Within PET-MAD-S 1.6 (machine-learned potential), CdSn2ZnTe4 in C2/m is found to have a compression modulus of 44 GPa.

Ir7Pb in No. 225 was studied in r2SCAN, where its compression modulus equals 313 GPa.

Within PET-OMat-S (machine-learned potential), Ti3MoRu2 in No. 123 is found to have a compression modulus of 195 GPa.

Within r²SCAN+rVV10, Bi4Te5Se in No. 166 is found to have a compression modulus of 30 GPa.

In the lab, Hf3N4 (I-43d) shows a bulk modulus of 250 GPa (cubic Th3P4 type, approximate, preliminary, pressure derivative fixed at 4). Within r2SCAN, cubic Hf3N4 in I-43d is found to have a compression modulus of 216 GPa.

Sr5CaSSe3Te2 in No. 8 was studied in SevenNet-0 (machine-learned potential), where its compression modulus equals 38 GPa.

Within r²SCAN+rVV10, Ca6Te5 in No. 12 is found to have a compression modulus of 36 GPa.

Within PET-OMat-S (machine-learned potential), Mn3Ru in No. 221 is found to have a compression modulus of 134 GPa.